First-principles data

At the r2SCAN with spin–orbit coupling level, valence-band holes in K(NH3)2NH2 (space group C222_1) (remark: The holes are so heavy that they may hop rather than move in bands, which the calculation assumes) shows a S (900 K, doping 1e+18 cm⁻³) of 834 uV/K, a S (900 K, doping 1e+19 cm⁻³) of 635 uV/K, a S (900 K, doping 1e+20 cm⁻³) of 436 uV/K and a S (900 K, doping 1e+21 cm⁻³) of 237 uV/K.

According to DFT (r2SCAN), ErFe6Ge6 (space group P6/mmm) has an atomic volume of 14.2 Å³ per atom.

At the HSE06+BSE level, BaLa2HfO6 (space group R3) (remark: doubtful) shows a binding energy E_bind of the lowest momentum-direct exciton of 0.606 eV and a refractive index n at 589 nm with electron-hole interaction of 2.114.

According to SevenNet-0 (machine-learned potential), MgCu2-type ZrFe2 (-1.5% equibiaxial strain in (001)) has an E_strain of 4.165 meV atom⁻¹ and a mean in-plane stress (negative in compression) of -3.112 GPa.

At the AM05 level, wolframite-type MgWO4 (space group P2/c) shows an elastic stiffness constant C33 of 275 GPa, an elastic stiffness constant C44 of 71.6 GPa and an elastic stiffness constant C66 of 40.3 GPa.

At the r2SCAN with spin–orbit coupling level, γ-molybdenum monocarbide (space group P-6m2) (remark: The undoped crystal's own electrons and holes change the coefficient by 10 μV/K or more up to 10²¹ per cm³ at 300 K, up to 10²¹ at 600 K and up to 10²¹ at 900 K, and the second set's often at heavier doping and lower temperature too. Those values hang on the overlap, and on giving electrons and holes the same relaxation time. r2SCAN can close a real gap. HSE06 gives these bands no gap) shows an a-axis Seebeck coefficient αa (undoped, T = 300 K) of 6 uV/K, an a-axis Seebeck coefficient αa (undoped, T = 600 K) of 11 uV/K, an a-axis Seebeck coefficient αa (undoped, T = 900 K) of 16 uV/K, a thermoelectric power of the undoped crystal parallel to the c axis at 300 K of 6 uV/K, a thermoelectric power of the undoped crystal parallel to the c axis at 600 K of 12 uV/K and a thermoelectric power of the undoped crystal parallel to the c axis at 900 K of 19 uV/K.

At the DFT (PBEsol) level, TiCr5 (space group C2/m) (-2.4% biaxial strain in (010), no Poisson relaxation) shows a min. optical phonon freq. at Γ (imag. as negative) of 238.8 cm-1.

At the r2SCAN+rVV10 level, C5H9Cl5MoNO2 (space group P2_1) shows a site-projected magnetic moment of Mo of 0.37 μ_B.

According to SevenNet-l3i5 (machine-learned potential), Co6NiTa2Si2 (space group P3m1) has an atomic volume of 12.4 Å³ per atom.

At the r2SCAN+U level, Ba3Mo2O9 (space group P6_3/mmc) shows a mass density of 5.69 g cm⁻³ and an energy above the convex hull of competing phases of 75 meV atom⁻¹.

At the DFT (r2SCAN) level, TiIr6Zn5 (space group Immm) shows a maximum ρλ over the transport axes of 17.1 ×10⁻¹⁶ Ω m².

According to r2SCAN+rVV10, TlGdS2 (space group R-3m) has a conduction-band effective mass parallel to the ab plane of 1.6 m0 and an electron effective mass along [001] of 1.0 m0.